With hybrid DFT (HSE06), we obtain for a random alloy of Cd0.886Mg0.114Se (P63mc) a theoretical electronic band gap E$_{g}$ with SOC included of 1.68 eV and a theoretical bowing constant of the band gap of 0.29 eV. Calculations on the Ge–Al$_{0.625}$Ga$_{0.375}$As$_{0.875}$Sb$_{0.125}$ heterointerface on GaAs(110) with HSE06+SOC (remark: this method failed a lab check: barrier for electrons) yield a conduction band offset (Al$_{0.625}$Ga$_{0.375}$As$_{0.875}$Sb$_{0.125}$ relative to Ge) of 0.126 eV. With r²SCAN+D3(BJ), we obtain for VS2 (R3m) a theoretical energy gap of 0.00 eV. Calculations on a HfO$_{2}$(110) (Fm-3m)/AlGaAs$_{2}$(100) (P-4m2) [zincblende (110)] stack with r²SCAN+rVV10 yield an ideal work of separation of 1.24 J m-2, a shortest film–substrate distance of 1.71 Å and a dipole potential step across the interface of -1.67 eV. Calculations on monoclinic Pd$_{3}$Bi$_{2}$As$_{2}$ (P2$_{1}$/c) with DFT (r2SCAN) yield a Fermi-level density of states g(E$_{F}$) in the presence of SOC of 0.48 per eV per atom. Calculations on a Sb-on-Bi substitution ($\mathrm{Sb_{Bi}}$) in rhombohedral YBiO$_{3}$ (R3c) (substitution level 1/6) with DFT (PBEsol) yield an energy of substitution of 0.09 eV. With r²SCAN+rVV10 and r²SCAN, we obtain for rhombohedral HgCdS$_{2}$ (R3m) a band center of the strongest IR absorption of 191 cm^-1, an I$_{IR}$ of the strongest band of 792 km/mol, a sum of infrared (IR) band intensities of 1402 km/mol and a highest longitudinal-optic (LO) polar mode frequency of 297 cm^-1. With DFT (r2SCAN), we obtain for monoclinic Rh$_{3}$PtCu$_{4}$ (P2/m) (12 GPa) a longest Cu–neighbour distance in the first coordination sphere of 2.659 Å and a dilatation ΔV/V of -4.848 %. Calculations on orthorhombic V$_{5}$Si (Cmmm) with DFT (r2SCAN) yield a density of electronic states at ε$_{F}$ of 0.91 per eV per atom. Calculations on rhombohedral Ni$_{2}$MnGeO$_{6}$ (R3) with r²SCAN+U yield an atomic volume of 9.6 Å3/atom. With r²SCAN shifted to the HSE06 gap, we obtain for tetragonal Na$_{2}$PmYF$_{8}$ (I-4m2) (remark: 4f levels left out) a threshold energy for direct absorption of 1 per micrometer of 9.57 eV, a theoretical onset–gap separation (E$_{onset}$ − E$_{gap}$) of 0.39 eV, a threshold energy for direct absorption of 10 per micrometer of 9.93 eV, a direct absorption coefficient at 589 nm of 0.00 per μm and a η$_{max}$ of an ideal 0.5 μm thick solar cell (direct transitions only) of 0.0 %. With DFT (r2SCAN), we obtain for Ni12Sn3Te (P4/mmm) a Ni-3d N(E$_{F}$) per eV per Ni atom of 0.51, a Sn-5s N(E$_{F}$) per eV per Sn atom of 0.010, a Sn-5p N(E$_{F}$) per eV per Sn atom of 0.14, a Te-5s N(E$_{F}$) per eV per Te atom of 0.029 and a Te-5p N(E$_{F}$) per eV per Te atom of 0.62. With r²SCAN+U, we obtain for a perovskite iron(II) titanate(100) slab (terminated by 2 O over O) an isotropic part of the surface stress tensor (positive for tension) of 1.4 N/m. Calculations on orthorhombic Ga$_{2}$MoO$_{4}$(SeO$_{3}$)$_{2}$ (Pnma) with DFT (r2SCAN) yield a maximum phonon wavenumber of 997 cm^-1, a ⟨ω$_{ph}$⟩ of 390 cm^-1, a Debye temperature θ$_{D}$ from the average phonon frequency of 749 K, a width of the largest phonon bandgap of 46 cm^-1, a vibrational energy at 0 K of 72.6 meV per atom and a specific heat at constant volume at 298 K of 0.496 kJ/(kg K). Calculations on tetragonal ordered ZnSn$_{0.5}$Si$_{0.5}$As$_{2}$ (I-4) with r²SCAN+SOC yield a r2SCAN+SOC band gap of 0.88 eV. With DFT (LDA), we obtain for Mg4SeTe3 (P-4m2) a ΔE$_{f}$ of -0.90 eV atom⁻¹.